Compound	Space group	Functional	Result
tetragonal LuAP	I4/mcm, No. 140	r²SCAN+SOC	valence-band spin splitting Δv 0.00 meV; linear-in-k valence-band spin-splitting parameter 0.00 eV Å; magnitude of the conduction-band spin splitting 0.00 meV; SOC-induced spin-splitting parameter α (conduction band) 0.00 eV Å
monoclinic BaGa₂Ge₂O₈	C2/c, No. 15	r²SCAN+SOC	valence-band spin splitting Δv 0.00 meV; linear-in-k valence-band spin-splitting parameter 0.00 eV Å; magnitude of the conduction-band spin splitting 0.00 meV; SOC-induced spin-splitting parameter α (conduction band) 0.00 eV Å
tetragonal CaAgScF₆	P4₂nm, No. 102	r²SCAN+SOC	valence-band spin splitting Δv 5 meV; linear-in-k valence-band spin-splitting parameter 0.08 eV Å; magnitude of the conduction-band spin splitting 0.00 meV
K2BaZn2S4	C2/m	r²SCAN+SOC	valence-band spin splitting Δv 0.00 meV; linear-in-k valence-band spin-splitting parameter 0.00 eV Å; magnitude of the conduction-band spin splitting 0.00 meV; SOC-induced spin-splitting parameter α (conduction band) 0.00 eV Å
orthorhombic Ag₂TeS₃	Cmc2₁, No. 36	r²SCAN+SOC	valence-band spin splitting Δv 49 meV; magnitude of the conduction-band spin splitting 18 meV
trigonal zinc titanium nitride	P3m1, No. 156	r²SCAN+SOC	valence-band spin splitting Δv 0.00 meV; magnitude of the conduction-band spin splitting 0.00 meV
BiInGa2S6	C2/c	r²SCAN+SOC	valence-band spin splitting Δv 0.00 meV; linear-in-k valence-band spin-splitting parameter 0.00 eV Å; magnitude of the conduction-band spin splitting 0.00 meV; SOC-induced spin-splitting parameter α (conduction band) 0.00 eV Å
trigonal Ba₂Sr₃CaMg₂Si₄O₁₆	P3m1, No. 156	r²SCAN+SOC	valence-band spin splitting Δv 2 meV; magnitude of the conduction-band spin splitting 0.00 meV
monoclinic AgNb₂PS₁₀	C2/c, No. 15	r²SCAN+SOC	valence-band spin splitting Δv 0.00 meV; linear-in-k valence-band spin-splitting parameter 0.00 eV Å; magnitude of the conduction-band spin splitting 0.00 meV; SOC-induced spin-splitting parameter α (conduction band) 0.00 eV Å
NaLuZn2F8	I422	r²SCAN+SOC	valence-band spin splitting Δv 8 meV; linear-in-k valence-band spin-splitting parameter 0.08 eV Å; magnitude of the conduction-band spin splitting 0.00 meV
NaBaP3O6N3H3	C2/m	r²SCAN+SOC	valence-band spin splitting Δv 0.00 meV; linear-in-k valence-band spin-splitting parameter 0.00 eV Å; magnitude of the conduction-band spin splitting 0.00 meV; SOC-induced spin-splitting parameter α (conduction band) 0.00 eV Å
CsRb5H6	C2/m	r²SCAN+SOC	valence-band spin splitting Δv 0.00 meV; linear-in-k valence-band spin-splitting parameter 0.00 eV Å; magnitude of the conduction-band spin splitting 0.00 meV; SOC-induced spin-splitting parameter α (conduction band) 0.00 eV Å
Ag2HgCl4	I-4	r²SCAN+SOC	valence-band spin splitting Δv 0.00 meV; magnitude of the conduction-band spin splitting 0.00 meV; SOC-induced spin-splitting parameter α (conduction band) 0.09 eV Å
rhombohedral LaH₂Br	R3̄m, No. 166	r²SCAN+SOC	valence-band spin splitting Δv 0.00 meV; linear-in-k valence-band spin-splitting parameter 0.00 eV Å; magnitude of the conduction-band spin splitting 0.00 meV; SOC-induced spin-splitting parameter α (conduction band) 0.00 eV Å
cubic CsRb₃Br₄	Pm3̄m, No. 221	r²SCAN+SOC	valence-band spin splitting Δv 0.00 meV; linear-in-k valence-band spin-splitting parameter 0.00 eV Å; magnitude of the conduction-band spin splitting 0.00 meV; SOC-induced spin-splitting parameter α (conduction band) 0.00 eV Å
trigonal AlH₄	P3̄1m, No. 162	r²SCAN+SOC	valence-band spin splitting Δv 0.00 meV; linear-in-k valence-band spin-splitting parameter 0.00 eV Å; magnitude of the conduction-band spin splitting 0.00 meV; SOC-induced spin-splitting parameter α (conduction band) 0.00 eV Å
monoclinic CdAsCl	P2₁/m, No. 11	r²SCAN+SOC	valence-band spin splitting Δv 0.00 meV; linear-in-k valence-band spin-splitting parameter 0.00 eV Å; magnitude of the conduction-band spin splitting 0.00 meV; SOC-induced spin-splitting parameter α (conduction band) 0.00 eV Å
cubic Ba₂PbUO₆	Fm3̄m, No. 225	r²SCAN+SOC	valence-band spin splitting Δv 0.00 meV; linear-in-k valence-band spin-splitting parameter 0.00 eV Å; magnitude of the conduction-band spin splitting 0.00 meV; SOC-induced spin-splitting parameter α (conduction band) 0.00 eV Å
trigonal Rb₃Lu(AsO₄)₂	P3̄m1, No. 164	r²SCAN+SOC	valence-band spin splitting Δv 0.00 meV; linear-in-k valence-band spin-splitting parameter 0.00 eV Å; magnitude of the conduction-band spin splitting 0.00 meV; SOC-induced spin-splitting parameter α (conduction band) 0.00 eV Å
C13H12Br2N4OPb	P-1	r²SCAN+SOC	valence-band spin splitting Δv 0.00 meV; linear-in-k valence-band spin-splitting parameter 0.00 eV Å; magnitude of the conduction-band spin splitting 0.00 meV; SOC-induced spin-splitting parameter α (conduction band) 0.00 eV Å
monoclinic Ba₂CaSnTe₄	P2/m, No. 10	r²SCAN+SOC	valence-band spin splitting Δv 0.00 meV; linear-in-k valence-band spin-splitting parameter 0.00 eV Å; magnitude of the conduction-band spin splitting 0.00 meV; SOC-induced spin-splitting parameter α (conduction band) 0.00 eV Å
hexagonal Na₆SbP	P6̄m2, No. 187	r²SCAN+SOC	valence-band spin splitting Δv 0.00 meV; magnitude of the conduction-band spin splitting 0.00 meV
orthorhombic Sr₂WO₅	Cmcm, No. 63	r²SCAN+SOC	valence-band spin splitting Δv 0.00 meV; linear-in-k valence-band spin-splitting parameter 0.00 eV Å; magnitude of the conduction-band spin splitting 0.00 meV; SOC-induced spin-splitting parameter α (conduction band) 0.00 eV Å
monoclinic KHgAuSe₂	P2/c, No. 13	r²SCAN+SOC	valence-band spin splitting Δv 0.00 meV; linear-in-k valence-band spin-splitting parameter 0.00 eV Å; magnitude of the conduction-band spin splitting 0.00 meV; SOC-induced spin-splitting parameter α (conduction band) 0.00 eV Å
K2Tl3NpS6	C2/m	r²SCAN+SOC	valence-band spin splitting Δv 0.00 meV; linear-in-k valence-band spin-splitting parameter 0.00 eV Å; magnitude of the conduction-band spin splitting 0.00 meV; SOC-induced spin-splitting parameter α (conduction band) 0.00 eV Å
monoclinic KMoO₃F	P2₁/m, No. 11	r²SCAN+SOC	valence-band spin splitting Δv 0.00 meV; linear-in-k valence-band spin-splitting parameter 0.00 eV Å; magnitude of the conduction-band spin splitting 0.00 meV; SOC-induced spin-splitting parameter α (conduction band) 0.00 eV Å
monoclinic CsKBe₂Cl₆	C2/c, No. 15	r²SCAN+SOC	valence-band spin splitting Δv 0.00 meV; linear-in-k valence-band spin-splitting parameter 0.00 eV Å; magnitude of the conduction-band spin splitting 0.00 meV; SOC-induced spin-splitting parameter α (conduction band) 0.00 eV Å
tetragonal Cs₂Mg₂InCl₇	I4/mmm, No. 139	r²SCAN+SOC	valence-band spin splitting Δv 0.00 meV; linear-in-k valence-band spin-splitting parameter 0.00 eV Å; magnitude of the conduction-band spin splitting 0.00 meV; SOC-induced spin-splitting parameter α (conduction band) 0.00 eV Å
monoclinic C₇H₇BrN₂O	P2₁, No. 4	r²SCAN+SOC	valence-band spin splitting Δv 0.00 meV; magnitude of the conduction-band spin splitting 0.00 meV
orthorhombic La₂YCuS₅	Pnma, No. 62	r²SCAN+SOC	valence-band spin splitting Δv 0.00 meV; linear-in-k valence-band spin-splitting parameter 0.00 eV Å; magnitude of the conduction-band spin splitting 0.00 meV; SOC-induced spin-splitting parameter α (conduction band) 0.00 eV Å
triclinic C₃H₆N₈	P1̄, No. 2	r²SCAN+SOC	valence-band spin splitting Δv 0.00 meV; linear-in-k valence-band spin-splitting parameter 0.00 eV Å; magnitude of the conduction-band spin splitting 0.00 meV; SOC-induced spin-splitting parameter α (conduction band) 0.00 eV Å
triclinic C₁₀H₁₂CdN₄O₄	P1̄, No. 2	r²SCAN+SOC	valence-band spin splitting Δv 0.00 meV; linear-in-k valence-band spin-splitting parameter 0.00 eV Å; magnitude of the conduction-band spin splitting 0.00 meV; SOC-induced spin-splitting parameter α (conduction band) 0.00 eV Å